Crystal	Space group	Theory	Result
rocksalt gallium(III) nitride	-	DFT (PBE)	volume of the unit cell (8 atoms) 78.03 Å³
Cr2(CN2)3	R-3c	r2SCAN meta-GGA	volume of the unit cell (hexagonal axes) 731.9 Å³; number of atoms in the cell 66
MgPd4Zn2Ga	P4/mmm, no. 123	r²SCAN+SOC	volume of the unit cell 115.5 Å³; number of atoms in the cell 8
bismuth (Bi)	C2/m, no. 12	DFT (PBEsol)	volume of the unit cell (4 atoms) 129.2 Å³; volume per atom 32.31 Å³
magnesium metagermanate ilmenite	-	r2SCAN meta-GGA	volume of the unit cell (hexagonal axes) 290.9 Å³; number of formula units Z 6
C16H12ClNO3	P-1, no. 2	r²SCAN+rVV10	volume of the unit cell 648.8 Å³; number of atoms in the cell 66; volume per atom 9.830 Å³
TiRu2	Cmcm	MACE-MPA-0 (machine-learned potential)	volume of the unit cell (Z = 4) 170.9 Å³
Cs2Rb	Fmmm, no. 69	PET-OMat-S (machine-learned potential)	volume of the unit cell 1297 Å³; number of formula units Z 4
Ag2In	Cmcm, no. 63	SevenNet-0 (machine-learned potential)	volume of the unit cell 235.4 Å³; number of atoms in the cell 12
cobalt arsenic sulfide (CoAsS)	P2_13, no. 198	r2SCAN meta-GGA	volume of the unit cell (12 atoms) 171.6 Å³
GdYIn2Al4	P4/mmm, no. 123	HSE12s	volume of the unit cell (8 atoms) 169.1 Å³; volume per atom 21.14 Å³
Ag3Cu3N2	P-4m2, no. 115	PET-OMat-S (machine-learned potential)	volume of the unit cell (Z = 1) 136.0 Å³
Co3Pt4Cu	P4/mmm, no. 123	HSE03	volume of the unit cell (Z = 1) 112.5 Å³; volume per atom 14.06 Å³
BaMg5Sb4	P-3m1, no. 164	r²SCAN+rVV10	volume of the unit cell (Z = 1) 289.8 Å³
cubic SrHfO3	Pm-3m	DFT (PBEsol)	volume of the unit cell (5 atoms) 69.21 Å³
TiNb2Fe2Co2Zn	P-4m2, no. 115	r2SCAN meta-GGA	volume of the unit cell (8 atoms) 108.2 Å³
Li2GeOSe2	Cmc2_1, no. 36	r2SCAN meta-GGA	volume of the unit cell (Z = 4) 461.3 Å³
ScLa2Ga3	P4/mmm	DFT (PBEsol)	volume of the unit cell (6 atoms) 137.7 Å³
ordered Cd0.25Zn0.75O	P3m1, no. 156	r2SCAN meta-GGA	volume of the unit cell (8 atoms) 102.7 Å³; volume per atom 12.84 Å³
Mn2FeSn3	Cmmm, no. 65	r2SCAN meta-GGA	volume of the unit cell (Z = 2) 232.1 Å³
La3Au4Sn4	Immm, no. 71	PET-MAD-S 1.6 (machine-learned potential)	volume of the unit cell (Z = 2) 553.4 Å³
TiMnAg6	P4/mmm, no. 123	DFT (PBEsol)	volume of the unit cell (Z = 1) 132.9 Å³
La2Mg2Zn2HfWO12	P2/c, no. 13	r2SCAN meta-GGA	volume of the unit cell (Z = 2) 474.8 Å³; volume per atom 11.87 Å³
Ta7Al	Cmmm, no. 65	DFT (PBEsol)	volume of the unit cell 277.7 Å³; number of formula units Z 2
ReSSe	P-1, no. 2	PET-MAD-S 1.6+D3(BJ) (machine-learned potential)	volume of the unit cell 235.4 Å³; number of atoms in the cell 12
Ta4BTe8	Pbam	r2SCAN meta-GGA	volume of the unit cell 721.0 Å³; number of atoms in the cell 26
LiMg14InSeS15	Cm, no. 8	HSE06 hybrid DFT	volume of the unit cell (64 atoms) 1466 Å³
TaMoO4	Cmmm, no. 65	r²SCAN+U	volume of the unit cell (12 atoms) 143.9 Å³; volume per atom 11.99 Å³
Rb3NbSe2Te2	Fmm2, no. 42	DFT (PBEsol)	volume of the unit cell 1234 Å³; number of formula units Z 4; volume per atom 38.55 Å³
ZrCuSi2	P4/nmm, no. 129	r2SCAN meta-GGA	volume of the unit cell 123.7 Å³; number of atoms in the cell 8
L10 CoPt	P4/mmm, no. 123	SOGGA	volume of the unit cell 25.54 Å³; number of formula units Z 1
Cs2NaI3	P-3m1, no. 164	RPBE+D3	volume of the unit cell (Z = 1) 321.8 Å³